Nb5 Pd1 (Cmmm, orthorhombic)
functional: r2SCAN
K0: 185 GPa

Ho2Be2SiO7 (P-421m)
functional: r2SCAN
K0: 178 GPa

Co3 Pd1 (P-6m2, hexagonal)
functional: r2SCAN
K0: 207 GPa

As2 Co1 W1 (P6_3/mmc, hexagonal)
functional: PET-OMat-S (machine-learned potential)
K0: 169 GPa

Ba2 Ni1 Pt1 Sb2 (P-6m2, hexagonal)
functional: r2SCAN
K0: 59 GPa

Ru2Se3S (P21)
functional: r2SCAN+rVV10
K0: 162 GPa

Mo1 Pt4 (I4/m, tetragonal)
functional: r2SCAN
K0: 286 GPa

F7 Rh1 Sr2 (P2_1/c, monoclinic)
functional: r2SCAN
K0: 67 GPa